| formula | symmetry | theory | T$_{c}$ (μ* = 0.10) [K] | T$_{c}$ (μ* = 0.16) [K] |
|---|---|---|---|---|
| YPtAs | P63/mmc | PBEsol with spin–orbit coupling | 0.17 | 0.00 |